## α-quartz-type gallium orthoarsenate (space group #152), mobile holes (h⁺)
r²SCAN+SOC results
remark: The holes are so heavy that they may hop rather than move in bands, which the calculation assumes
thermopower at 600 K for a doping level of 1e+18 cm⁻³: 872 μV K⁻¹
thermopower at 600 K for a doping level of 1e+19 cm⁻³: 674 μV K⁻¹
thermopower at 600 K for a doping level of 1e+20 cm⁻³: 475 μV K⁻¹
thermopower at 600 K for a doping level of 1e+21 cm⁻³: 275 μV K⁻¹

## BiOS (space group #139), mobile holes (h⁺)
r²SCAN+SOC results
remark: The undoped crystal's own electrons and holes change the coefficient by 10 μV/K or more up to 10¹⁹ per cm³ at 600 K and up to 10²⁰ at 900 K, and the second set's often at heavier doping and lower temperature too. Those values hang on the gap, and on giving electrons and holes the same relaxation time. r2SCAN usually makes a gap too narrow. HSE06 gives these bands a gap of 0.92 eV
thermopower at 600 K for a doping level of 1e+18 cm⁻³: 222 μV K⁻¹
thermopower at 600 K for a doping level of 1e+19 cm⁻³: 516 μV K⁻¹
thermopower at 600 K for a doping level of 1e+20 cm⁻³: 338 μV K⁻¹
thermopower at 600 K for a doping level of 1e+21 cm⁻³: 145 μV K⁻¹

## tetragonal TmAgTe2, conduction electrons
HSE results
thermopower at 600 K for a doping level of 1e+18 cm⁻³: -604 μV K⁻¹
thermopower at 600 K for a doping level of 1e+19 cm⁻³: -407 μV K⁻¹
thermopower at 600 K for a doping level of 1e+20 cm⁻³: -216 μV K⁻¹
thermopower at 600 K for a doping level of 1e+21 cm⁻³: -90 μV K⁻¹

## BaGa2Se2S2 (space group #66), conduction electrons
HSE06+SOC results
thermopower at 600 K for a doping level of 1e+18 cm⁻³: -477 μV K⁻¹
thermopower at 600 K for a doping level of 1e+19 cm⁻³: -283 μV K⁻¹
thermopower at 600 K for a doping level of 1e+20 cm⁻³: -125 μV K⁻¹
thermopower at 600 K for a doping level of 1e+21 cm⁻³: -50 μV K⁻¹

## CsAlSiO4 (space group Pna21), electrons
r²SCAN+SOC results
thermopower at 600 K for a doping level of 1e+18 cm⁻³: -476 μV K⁻¹
thermopower at 600 K for a doping level of 1e+19 cm⁻³: -281 μV K⁻¹
thermopower at 600 K for a doping level of 1e+20 cm⁻³: -111 μV K⁻¹

## CaCuAs (space group #194), conduction electrons
HSE06+SOC results
thermopower at 600 K for a doping level of 1e+18 cm⁻³: -214 μV K⁻¹
thermopower at 600 K for a doping level of 1e+19 cm⁻³: -506 μV K⁻¹
thermopower at 600 K for a doping level of 1e+20 cm⁻³: -322 μV K⁻¹
thermopower at 600 K for a doping level of 1e+21 cm⁻³: -152 μV K⁻¹

## CaMg3O4 (space group #65), conduction electrons
r²SCAN+SOC results
thermopower at 600 K for a doping level of 1e+18 cm⁻³: -454 μV K⁻¹
thermopower at 600 K for a doping level of 1e+19 cm⁻³: -260 μV K⁻¹
thermopower at 600 K for a doping level of 1e+20 cm⁻³: -98 μV K⁻¹

## Li2BaMg2Ge2 (space group #166), conduction electrons
r²SCAN+SOC results
remark: The undoped crystal's own electrons and holes change the coefficient by 10 μV/K or more up to 10²⁰ per cm³ at 300 K, up to 10²⁰ at 600 K and up to 10²⁰ at 900 K, and the second set's often at heavier doping and lower temperature too. Those values hang on the overlap, and on giving electrons and holes the same relaxation time. r2SCAN can close a real gap. HSE06 gives these bands no gap
thermopower at 600 K for a doping level of 1e+18 cm⁻³: -37 μV K⁻¹
thermopower at 600 K for a doping level of 1e+19 cm⁻³: -41 μV K⁻¹
thermopower at 600 K for a doping level of 1e+20 cm⁻³: -71 μV K⁻¹
thermopower at 600 K for a doping level of 1e+21 cm⁻³: -57 μV K⁻¹

## Sr2PtTeO6 (space group #12), mobile holes (h⁺)
r²SCAN+SOC results
thermopower at 600 K for a doping level of 1e+18 cm⁻³: 770 μV K⁻¹
thermopower at 600 K for a doping level of 1e+19 cm⁻³: 572 μV K⁻¹
thermopower at 600 K for a doping level of 1e+20 cm⁻³: 373 μV K⁻¹
thermopower at 600 K for a doping level of 1e+21 cm⁻³: 177 μV K⁻¹

## BaPdAs2 (space group #63), mobile holes (h⁺)
r²SCAN+SOC results
remark: The undoped crystal's own electrons and holes change the coefficient by 10 μV/K or more up to 10²¹ per cm³ at 300 K, up to 10²¹ at 600 K and up to 10²¹ at 900 K, and the second set's often at heavier doping and lower temperature too. Those values, of which some even have their sign reversed, hang on the overlap, and on giving electrons and holes the same relaxation time. r2SCAN can close a real gap
thermopower at 600 K for a doping level of 1e+18 cm⁻³: 1 μV K⁻¹
thermopower at 600 K for a doping level of 1e+19 cm⁻³: 1 μV K⁻¹
thermopower at 600 K for a doping level of 1e+20 cm⁻³: 1 μV K⁻¹
thermopower at 600 K for a doping level of 1e+21 cm⁻³: 0 μV K⁻¹

## ordered Ba0.5Ca1.5Si5O3N6 (space group #1), conduction electrons
r²SCAN+SOC results
thermopower at 600 K for a doping level of 1e+18 cm⁻³: -578 μV K⁻¹
thermopower at 600 K for a doping level of 1e+19 cm⁻³: -380 μV K⁻¹
thermopower at 600 K for a doping level of 1e+20 cm⁻³: -186 μV K⁻¹
thermopower at 600 K for a doping level of 1e+21 cm⁻³: -35 μV K⁻¹

## SrTiF6 (strontium fluorotitanate) (space group #225), mobile holes (h⁺)
HSE06+SOC results
remark: The holes are so heavy that they may hop rather than move in bands, which the calculation assumes
thermopower at 600 K for a doping level of 1e+18 cm⁻³: 895 μV K⁻¹
thermopower at 600 K for a doping level of 1e+19 cm⁻³: 697 μV K⁻¹
thermopower at 600 K for a doping level of 1e+20 cm⁻³: 498 μV K⁻¹
thermopower at 600 K for a doping level of 1e+21 cm⁻³: 299 μV K⁻¹

## LiCl·H2O (space group #63), mobile holes (h⁺)
HSE06+SOC results
thermopower at 600 K for a doping level of 1e+18 cm⁻³: 834 μV K⁻¹
thermopower at 600 K for a doping level of 1e+19 cm⁻³: 636 μV K⁻¹
thermopower at 600 K for a doping level of 1e+20 cm⁻³: 438 μV K⁻¹
thermopower at 600 K for a doping level of 1e+21 cm⁻³: 244 μV K⁻¹

## CaTi(SO4)3 (space group #161), conduction electrons
HSE06+SOC results
remark: The electrons are so heavy that they may hop rather than move in bands, which the calculation assumes
thermopower at 600 K for a doping level of 1e+18 cm⁻³: -786 μV K⁻¹
thermopower at 600 K for a doping level of 1e+19 cm⁻³: -588 μV K⁻¹
thermopower at 600 K for a doping level of 1e+20 cm⁻³: -389 μV K⁻¹
thermopower at 600 K for a doping level of 1e+21 cm⁻³: -188 μV K⁻¹

## ZrP2O7 (space group Pnnm), holes
r²SCAN+SOC results
thermopower at 600 K for a doping level of 1e+18 cm⁻³: 748 μV K⁻¹
thermopower at 600 K for a doping level of 1e+19 cm⁻³: 550 μV K⁻¹
thermopower at 600 K for a doping level of 1e+20 cm⁻³: 353 μV K⁻¹
thermopower at 600 K for a doping level of 1e+21 cm⁻³: 167 μV K⁻¹

## Hg2CdTe2S (space group #36), mobile holes (h⁺)
HSE06+SOC results
thermopower at 600 K for a doping level of 1e+18 cm⁻³: 494 μV K⁻¹
thermopower at 600 K for a doping level of 1e+19 cm⁻³: 383 μV K⁻¹
thermopower at 600 K for a doping level of 1e+20 cm⁻³: 200 μV K⁻¹
thermopower at 600 K for a doping level of 1e+21 cm⁻³: 65 μV K⁻¹